Simulation summary

Crystal; Space group; Case; Theory; Remark; Result; experimental value
P2_1/m NbSe3(10-1) on an Im-3m W(100) substrate, fit 2; -; -; r2SCAN+rVV10; -; "interfacial work of separation 2.66 J m-2; shortest interatomic distance across the interface 2.49 angstrom; ΔΦ (NbSe3 relative to W) 0.342 eV"; -
Sr2PdCuAs4; #38; -; r2SCAN; -; mean atomic volume 21.6 Å³/atom; -
Li3LuAs2; #164; -; HSE12; -; computed band-gap energy 0.87 eV; -
Bi2MgO4; #12; (31-2) slab, Bi termination above O, from the bulk band edges; r2SCAN; -; VBM depth below vacuum 5.43 eV; -
C2Br2F4; P21/c; -; r2SCAN+rVV10; -; "conduction-band effective mass at 24° from [101] 1.3 m0; me*[010] 5.9 m0; conduction-band effective mass at 3° from [10−1] 12 m0"; -
ordered Zr0.75Ti0.25S2; #166; -; r2SCAN; -; heat of formation -1.72 eV atom⁻¹; -
AgPbICl2; #11; -; r2SCAN+rVV10 shifted to the HSE06 gap; -; "photon energy at which the direct absorption coefficient reaches 1 μm⁻¹ 2.95 eV; computed energy difference ΔE (absorption onset minus band gap) 0.06 eV; photon energy at which the direct absorption coefficient reaches 10 μm⁻¹ 3.56 eV; coefficient of direct absorption for 589 nm light 0.00 per μm; photovoltaic efficiency limit of a 0.5 μm film from direct optical transitions 5.0 %"; -
spinel CdIn2O4; -; -1.2% biaxial strain in the (111) plane; DD-RSH-CAM; -; computed smallest direct gap 3.830 eV; -
In3BN2P2; #115; -; r2SCAN+SOC; -; mean atomic volume 16.8 Å³/atom; -
Hf2Fe2Ge2C; #12; -; r2SCAN; -; Fermi-level density of states 0.27 per eV per atom; -
RbNpNbO6; Imma; -; r2SCAN; -; heat of formation -2.85 eV atom⁻¹; -
Ba2RuIrGa6; #225; -; r2SCAN; -; "n(Ba 5p) per atom summed over filled states 5.9; occupied Ba 5p band center relative to the Fermi level -14.09 eV; n(Ru 4d) per atom summed over filled states 7.5; occupied Ru 4d band center relative to the Fermi level -3.20 eV; n(Ir 5d) per atom summed over filled states 8.0; occupied Ir 5d band center relative to the Fermi level -3.92 eV"; -
Ti4VMoC3N3; #194; -; r2SCAN; -; bulk modulus K 303 GPa; -
SrCaCu2F8; #97; -; PBEsol; -; net magnetization 0.17 μB per atom; -
CaPd3Ti4O12; #204; conduction electrons; r2SCAN + SOC; The undoped crystal's own electrons and holes change the coefficient by 10 μV/K or more up to 10¹⁸ per cm³ at 600 K and up to 10¹⁹ at 900 K, and the second set's often at heavier doping and lower temperature too. Those values hang on the gap, and on giving electrons and holes the same relaxation time. r2SCAN usually makes a gap too narrow. HSE06 gives these bands a gap of 2.12 eV; "Seebeck coefficient at 600 K and a carrier concentration of 1e+18 cm⁻³ -683 μV/K; Seebeck coefficient at 600 K and a carrier concentration of 1e+19 cm⁻³ -572 μV/K; Seebeck coefficient at 600 K and a carrier concentration of 1e+20 cm⁻³ -377 μV/K; Seebeck coefficient at 600 K and a carrier concentration of 1e+21 cm⁻³ -191 μV/K"; -
Pd3Ag5; #65; -; r2SCAN; -; "average QTAIM atomic volume of Pd 16.8 Å³; average QTAIM atomic volume of Ag 16.0 Å³"; -
Ba3SrGa4Al2O12Te; #8; temperature: 300; Boltzmann equation in the hybrid HSE06; -; "average lattice thermal conductivity at 300 K from the Boltzmann transport equation (HSE06) 1.18 W/m·K; lattice thermal conductivity along the least conductive direction at 300 K (BTE, HSE06) 1.10 W/m·K; ratio of maximum to minimum directional lattice thermal conductivity at 300 K from the Boltzmann transport equation with HSE06 1.16; average frequency-normalised phonon broadening at 300 K at the HSE06 level 4.4 %; relative weight of the Wigner coherence term in κ_lat at 300 K (BTE with the HSE06 hybrid functional) 29.39 %"; -
Mn(SO4)2; #12; at 300 K; r2SCAN+U+rVV10; -; cubic force at classical thermal amplitudes (% of harmonic) 14; -
NiSb2O6; P42/mnm; -; r2SCAN; -; "ρ 6.60 g/cm^3; E_hull (compound itself excluded from the hull) -131 meV atom⁻¹; energy of cohesion 4.50 eV atom⁻¹"; -
Li2Cu2Br5; #2; -; r2SCAN+rVV10; -; "m* of holes at 5° from the a-axis 1.5 m0; hole mass 13° off the ab-plane normal 4.3 m0; hole effective mass at 13° from the normal to the ac plane 32 m0"; -
V2Pd5Pt; #139; -; LDA; not the ground state; "average DOS within approximately ±0.2 eV of the Fermi level 1.178 states/eV per atom; spin polarization near EF 87.77 %; largest local magnetic moment (spin contribution) 1.198 μB"; -
Ba2InAsS5; Cmc21; -; r2SCAN + SOC; -; "Sa (undoped, 900 K) -381 μV/K; Seebeck coefficient along b at zero doping and T = 900 K -725 μV/K; Seebeck coefficient Sc of the undoped material at 900 K 814 μV/K"; -
Tl2PbCuF6; #2; -; r2SCAN; -; "electron effective mass for density of states calculations 11 m0; effective density of states for electrons at T = 300 K 9.2e+20 cm⁻³; ΔE to next CB (same spin) 1.81 eV; mh* 3.6 m0; density-of-states mass md* for holes 3.9 m0; valence-band effective DOS at 300 K 2e+20 cm⁻³"; -
Ag2BiCuF8; #2; -; r2SCAN; -; bulk modulus K 69 GPa; -
B20 FeSi; -; Ir-on-Si substitution, 12.5% Ir; r2SCAN+rVV10; doubtful: the moment doesn't fit the electron count, so bands are partly filled on this k-mesh; "total magnetization of the cell 13.38 μB; largest local magnetic moment (spin contribution) 2.334 μB"; -
TiAl3; #139; -; r2SCAN; -; heat of formation -0.44 eV atom⁻¹; TiAl3 (DO22, I4/mmm): formation enthalpy = -146.4 kJ/mol (298 K)
CsMn5S8; #1; -; HSE06; -; computed direct band gap 1.06 eV; -
In3AsS6; P21/m; -; r2SCAN+rVV10; -; net magnetization 0.00 μB per atom; -
Ce2Sm2C2I2Br3; #12; -; r2SCAN+rVV10; -; "worst-axis ρ0λ 681 ×10⁻¹⁶ Ω m²; spin polarization of the current -7 %"; -
Rh4Zn3Sn; #166; -; r2SCAN; -; average interband ε₂ between 800 and 2500 nm 17; -
Cs2TiSe2S; #2; -; r2SCAN+rVV10; -; "shortest Ti–S distance 2.33 angstrom; shortest Ti–Se distance 2.33 angstrom; shortest Cs–Se distance 3.60 angstrom"; -
Ba3ZnN2O; #123; -; PBEsol; without LO-TO splitting; top zone-centre optical mode 641 cm-1; -